Calculated properties

formula & symmetry & case & theory & remark & result & measured \\
\hline
Eu$_{3}$SbBr$_{3}$ & Pm-3m & - & HSE & - & calculated direct gap E$_{g}$^dir 0.90 eV & - \\
tetragonal BaC$_{2}$ & I4/mmm & - & r²SCAN & - & calculated band-gap energy 1.9 eV & - \\
Y$_{3}$MgN & Pmmm & - & r²SCAN & - & interband contribution to ε$_{2}$ at 3 eV 6.1; interband contribution to ε$_{2}$ at 5 eV 6.4 & - \\
CdSe & R3m & - & r²SCAN & - & Kurtz–Perry effective second-harmonic generation coefficient d$_{KP}$ 19.0 pm/V; d$_{max}$ for E(2ω) ∥ E(ω) 33.5 pm/V; Miller's delta 0.120 pm/V & - \\
PbErCuS$_{3}$ & Cmcm & - & r²SCAN & 4f levels left out & distance to the convex hull 0.0 meV per atom; crystallographic density D$_{x}$ 6.93 g/cm^3; formation energy with SOC -1.270 eV atom⁻¹ & PbErCuS3 (orthorhombic): density 6.9 g/cm³ (X-ray density) \\
In$_{2}$MoO$_{6}$ & P4$_{2}$/mnm & interstitial Mo & HSE & - & (+5/+6) defect level above the top of the valence band 1.73 eV; (+5/+6) defect level below the bottom of the conduction band 0.59 eV & - \\
NaNbS$_{2}$ & P6$_{3}$/mmc & CB electrons & HSE06 + SOC & - & thermoelectric power at 300 K and a carrier density of 1e+18 cm⁻³ -585 μV/K; thermoelectric power at 300 K and a carrier density of 1e+19 cm⁻³ -387 μV/K; thermoelectric power at 300 K and a carrier density of 1e+20 cm⁻³ -200 μV/K; thermoelectric power at 300 K and a carrier density of 1e+21 cm⁻³ -70 μV/K & - \\
Ca2FeIr2 & Immm & - & r²SCAN + SOC & - & MCA constant 0.076 MJ/m³; magnetocrystalline anisotropy energy 0.048 meV per magnetic atom & - \\